Simulation summary

r2SCANh run on AlSb [#216] finished: total magnetic moment = 0.00 μB per formula unit
r2SCAN+D3 run on Cu2SiSe3 [Cc] finished: total magnetic moment = 0.00 μB per formula unit